At the DFT (PBEsol) level, InAuZr (space group F-43m, #216) shows a volume of the unit cell (Z = 4) of 263.8 Å³. According to rVV10, ZrHfBr5Cl (space group Cm, #8) has a cell volume of 476.3 Å³, a number of atoms in the cell of 16 and a volume per atom of 29.77 Å³. At the DFT (PBEsol) level, Sn5GeSi2 (space group I-42m, #121) shows a unit cell volume of 466.9 Å³ and a number of formula units Z of 2. According to r2SCAN meta-GGA, NpTl3F7 (space group Cm, #8) has a volume of the conventional unit cell of 447.3 Å³ and a number of formula units Z of 2.